Simulation summary

formula & symmetry & method & remark & result \\
\hline
CoIrPt4 & C2/m & WC & another spin order may be lower & total spin moment 3.02 μB per formula unit \\
Ti2Cu3 & I4/mmm & HISS & other calculations of this phase find no net moment & magnetic moment per formula unit 1.97 μB \\
Cs2Cr2Cl5F & C2 & r²SCAN+U+rVV10 & - & magnetic moment per formula unit 0.00 μB \\
Cr2O3 & R-3c & optB86b-vdW & not the ground state & net magnetic moment 6.0 μB/formula unit \\
NiPd3 & Cmmm & PBEsol+SOC & another spin order may be lower & magnetic moment 1.66 μB/formula unit \\
Mn2SbF & P4/mmm & r²SCAN+rVV10 & - & net magnetic moment 0.00 μB per formula unit \\
beta-MoGe2 & I4/mmm & GGA-PBEsol & - & magnetic moment 0.00 μB per formula unit \\
RbNb3O8 & P21/m & r²SCAN & - & net moment 0.00 μB/formula unit \\
TaN & P63/mmc & r²SCAN & - & net moment per formula unit 0.00 μB \\
Cs2Na10Pt13Cu10 & C2/m & GGA-PBEsol & - & magnetic moment 0.00 μB per formula unit \\
Lu2(CN2)3 & R32 & HSE & - & magnetic moment 0.00 μB per formula unit \\
DyFe2B6 & Immm & r²SCAN & 4f moments left out & total magnetic moment 0.00 μB per formula unit \\
NaBaSb & P63/mmc & r²SCAN+rVV10 & - & magnetic moment 0.00 μB per formula unit \\
SrAgCuGeS4 & I-4 & HSE06+D3 & - & net moment per formula unit 0.00 μB \\
K7Bi9O24 & Pm & r²SCAN & - & magnetic moment 0.00 μB/formula unit \\
Sc35GeN31 & P4mm & r²SCAN & the magnetic order is undecided & magnetic moment 1.14 μB/formula unit \\
Er3Co2Ge4 & C2/m & r²SCAN & 4f moments left out & total spin moment 0.00 μB/formula unit \\
SiIBr & Pnma & r²SCAN+D4 & - & total magnetic moment 0.00 μB per formula unit \\
SrCoPdP2 & C2/m & r²SCAN & the magnetic order is undecided & magnetic moment 0.00 μB per formula unit \\
La3ZnO6 & Cmc21 & r²SCAN & - & total spin moment 1.0 μB/formula unit \\
CuVCl4 & P2/m & r²SCAN+U+rVV10 & - & net moment 2.00 μB/formula unit \\
Zn3Si5C2N6 & I-43m & r²SCAN & - & total magnetic moment 0.00 μB per formula unit \\
MoAu3 & Fm-3m & WC & not the ground state & total spin moment per formula unit 0.64 μB \\
KPb3SbTe5 & C2/m & r²SCAN+rVV10 & - & magnetic moment per formula unit 0.00 μB \\